Simulation summary

Calculations on a dilute S solute in NbP (I41md) with DFT (r2SCAN) (remark: it replaces P; with a chemical potential of -1.6 eV for the replaced atom) yield a solution energy referenced to the solute's elemental chemical potential of -1.87 eV. Calculations on interstitial H in CuHgBe2GaTe5 (C2) with the study of a defect (r²SCAN+rVV10, against HSE06's band edges) yield a defect formation energy for a midgap Fermi level, minimized over the allowed atomic chemical potentials of 1.75 eV.